First-principles data

We ran PBEsol on Au2 Si2 Y1 (space group I4/mmm) and found that its phonon resistivity ρ$_{ph}$ perpendicular to c at T = 300 K is 17.51 micro-ohm cm, its phonon contribution to the c-axis resistivity at 300 K is 15.90 micro-ohm cm, its electron-phonon interaction constant lambda is 0.359 and its average distance an electron travels between collisions at 300 K is 10.38 nm.

We ran r²SCAN on Cu2 Mg1 Sr1 (space group R3m) (with the lattice vectors of SrMgZn$_2$) and found that its phonon resistivity ρ$_{ph}$ perpendicular to c at T = 300 K is 10.98 micro-ohm cm, its phonon contribution to the c-axis resistivity at 300 K is 29.25 micro-ohm cm, its electron-phonon interaction constant lambda is 0.344 and its average distance an electron travels between collisions at 300 K is 10.66 nm.